First-principles data

With r2SCAN meta-GGA, we obtain for rhombohedral Al7Ta6 (space group R-3m, no. 166) a mean Ta Bader volume of 18.5 Å3 and a mean Al Bader volume of 14.0 Å3.